Sr2CaTe3 (Immm)
functional: r2SCAN+rVV10
quadrupole coupling size (Ca): 0.611 MHz
highest NQR line (Ca): 0.129 MHz

ordered Hf0.2Zr0.8C (I4/mmm)
functional: DFT-r2SCAN
superconducting temperature at other mu star (0.10): 0.00 K
superconducting temperature at other mu star (0.16): 0.00 K

Cu6IrO8Br (Fm-3m)
functional: DFT-r2SCAN
distance to the next valence band of its spin: 0.29 eV

Hf3Co2Ir (P4/mmm)
functional: DFT-r2SCAN
site moments (Co): 1.54 μB
site moments (Ir): 0.20 μB

Au(111)/YF3(111) interface
functional: r2SCAN+rVV10 with HSE06 band edges
electron barrier: 4.85 eV

NpAsSe (P21/m)
functional: DFT-r2SCAN
calculated band gap: 0.00 eV

Co4Pt(010) (P21/m)
functional: r2SCAN+rVV10
surface energy: 2.41 J/m²

Zr3Cu4Sn4 (Immm)
functional: DFT-r2SCAN
mean Bader charge (Zr): 1.39 e
mean Bader charge (Cu): -0.38 e
mean Bader charge (Sn): -0.67 e

MnFeCo4AlSi (P4/mmm)
functional: DFT-r2SCAN
formation energy: -0.43 eV per atom

In2Al3PAs4 (I-4m2), at 8 GPa
functional: DFT-r2SCAN
change in volume: -8.832 %

Nb4NiP (P4/mcc)
functional: r2SCAN+rVV10
volume: 15.5 Å³ per atom

RbAgHgTe2 (Pnma)
functional: HSE06+D3
formation energy: -0.56 eV per atom

TiTa5Al2C4 (P3m1), substitutional Ge on the Al site (next to 6 Al and 6 Ta), sublattice concentration 1/8
functional: GAM
density of states within about 0.4 eV of the Fermi level: 0.285 states/eV per atom

KPrTe2 (R-3m), holes
functional: r2SCAN + SOC
highest power factor over relaxation time (300 K): 3.2 ×10¹⁰ W/(m K² s)
highest power factor over relaxation time (600 K): 10 ×10¹⁰ W/(m K² s)
highest power factor over relaxation time (900 K): 19 ×10¹⁰ W/(m K² s)

ordered Sr0.5Ca0.5Ni2Si (P-6m2)
functional: DFT-r2SCAN
remark: metallic, and in good metals electrons carry most of the heat
bulk over shear modulus: 2.18
longitudinal sound speed: 5.34 km/s
transverse sound speed: 2.85 km/s
mean sound speed: 3.18 km/s
Debye temperature: 365 K
minimum lattice thermal conductivity: 0.91 W/(m K)

amorphous FeHfB (atomic ratio Fe:Hf:B = 74:11:15)
functional: DFT-r2SCAN
remark: a learned potential made the glass
harmonic heat capacity (500 K): 0.376 J/(g K)
harmonic heat capacity (600 K): 0.381 J/(g K)

C7H7MnN7O (Cc)
functional: r2SCAN+rVV10
hole mass (at 11° from the normal to the bc plane): 13 m_e
hole mass (along b): 28 m_e
hole mass (at 11° from c): 33 m_e

ZrBe2 (P6/mmm)
functional: DFT-r2SCAN
interband ε2 (3 eV): 7.2
interband ε2 (5 eV): 11

amorphous Hf28La27Si25Zr20 oxide
functional: r2SCAN+rVV10
remark: a learned potential made the glass
density: 6.077 g/cm³
Young's modulus: 95.1 GPa
mean coordination of the cations: 5.97
mean bond length: 2.165 Å
formation energy: -3.56 eV/atom

YScPt6 (P4/mmm)
functional: DFT-r2SCAN
colour CIELAB (L*): 82
colour CIELAB (a*): -4
colour CIELAB (b*): -4
colour CIELAB (C*): 5

Na3Ca2TaO6 (Fddd), negative charge carriers (e⁻)
functional: r2SCAN + SOC
Seebeck coefficient at 300 K (doping 1e+18 per cm³): -542 μV/K
Seebeck coefficient at 300 K (doping 1e+19 per cm³): -346 μV/K
Seebeck coefficient at 300 K (doping 1e+20 per cm³): -174 μV/K
Seebeck coefficient at 300 K (doping 1e+21 per cm³): -77 μV/K

cubic BaZrO3(100)/fcc Au(100) interface
functional: r2SCAN+rVV10
remark: it rests on a soft mode; an idealized interface; this method failed its lab check
inverse interface capacitance with relaxed ions: 0.9 m²/F
added equivalent oxide thickness with relaxed ions: 0.3 Å

Ta2NiP(11-2) (P21/m), spin polarization neglected
functional: DFT-r2SCAN
surface energy: 2.22 J/m²

Sr2GeSe2S2 (Ama2)
functional: r2SCAN and r2SCAN+rVV10
highest polar longitudinal frequency: 392 cm-1